DFT results

Compound & Symmetry & Theory & Vibrational free energy (50 K) [meV/atom] & Vibrational free energy (100 K) [meV/atom] & Vibrational free energy (200 K) [meV/atom] & Vibrational free energy (298 K) [meV/atom] & Vibrational free energy (600 K) [meV/atom] & Vibrational free energy (1000 K) [meV/atom] \\
\hline
SrCo2(AsO4)2 & P-1, #2 & r2SCAN+U & 69 & 67 & 56 & 38 & -52 & -227 \\
K2B2S7 & C2/c, #15 & r2SCAN & 56 & 52 & 38 & 15 & -94 & -294 \\
ZnBeTe2 & Cm, #8 & r2SCAN+rVV10 & 36 & 32 & 12 & -18 & -152 & -387 \\
Na3HoCl6 & P21/c & r2SCAN+rVV10 & 26 & 20 & -3 & -38 & -187 & -445 \\
KAs4O6(N3) & P6/mmm & r2SCAN & 73 & 70 & 56 & 34 & -66 & -254 \\
CrV3Se6 & P-1, #2 & r2SCAN & 30 & 26 & 7 & -23 & -159 & -398 \\
LiTi2(PO4)3 & R-3c & r2SCAN & 91 & 90 & 83 & 69 & -3 & -151 \\
Ca2PtAlO6 & P2_1/c, #14 & r2SCAN & 67 & 66 & 59 & 44 & -36 & -199 \\
Bi6RuO12 & P-1, #2 & r2SCAN & 48 & 44 & 29 & 5 & -110 & -318 \\
BaLa2S4 & Pnma, #62 & r2SCAN+rVV10 & 29 & 25 & 5 & -26 & -165 & -409 \\
Ca2MgAs2 & Cmc21 & r2SCAN+rVV10 & 32 & 29 & 11 & -18 & -149 & -381 \\
Bi2W2O9 & Pbcn & r2SCAN & 65 & 62 & 51 & 31 & -64 & -246 \\
BaV(PO4)2 & C2/m, #12 & r2SCAN+U & 88 & 87 & 78 & 63 & -14 & -169 \\
BaAl(BO3)F2 & P6_3/m, #176 & r2SCAN & 84 & 82 & 73 & 56 & -27 & -189 \\
thiospinel NiRh2S4 & - & r2SCAN & 44 & 42 & 30 & 8 & -99 & -300 \\
PrCr2Si2C & P4/mmm, #123 & r2SCAN & 53 & 51 & 41 & 22 & -74 & -260 \\
spinel ZnGa2O4 & Fd-3m & r2SCAN & 69 & 68 & 61 & 46 & -33 & -194 \\
NbNiB & Cmcm, #63 & r2SCAN & 62 & 60 & 50 & 32 & -60 & -237 \\
Ca3TeO6 & R-3, #148 & r2SCAN & 66 & 65 & 57 & 42 & -40 & -205 \\
Mg2ZnO3 & P-3m1, #164 & r2SCAN & 66 & 66 & 59 & 46 & -32 & -191 \\
Rb4PbBr6 & R-3c, #167 & r2SCAN+rVV10 & 11 & 1 & -37 & -86 & -283 & -604 \\
GeP2Se6 & R3, #146 & r2SCAN+rVV10 & 34 & 29 & 8 & -24 & -162 & -404 \\
C2H8ONI & P-1, #2 & r2SCAN+rVV10 & 237 & 235 & 227 & 216 & 163 & 59 \\
MnInO3 & P6_3cm, #185 & r2SCAN+U & 64 & 63 & 54 & 38 & -48 & -217 \\
ordered Rb0.5Li0.5F & C2/c, #15 & r2SCAN & 46 & 43 & 26 & 0.0 & -119 & -334 \\
CsPd2F5 & Imma, #74 & r2SCAN & 41 & 37 & 18 & -10 & -136 & -362 \\
Ba2LaO3 & Immm, #71 & r2SCAN & 33 & 29 & 11 & -18 & -150 & -383 \\
LaCu3Co4O12 & Im-3, #204 & r2SCAN+U & 77 & 76 & 71 & 59 & -12 & -159 \\
PbFCl-type HoSF & - & r2SCAN & 41 & 39 & 25 & 1 & -113 & -323 \\
BiNiIO6 & P-31c, #163 & r2SCAN & 65 & 63 & 53 & 35 & -54 & -229 \\
ScSbSe3 & R3m, #160 & r2SCAN+rVV10 & 25 & 20 & -3 & -38 & -187 & -445 \\
CdBeTe2 & Pmc2_1, #26 & r2SCAN+rVV10 & 33 & 27 & 4 & -30 & -174 & -424 \\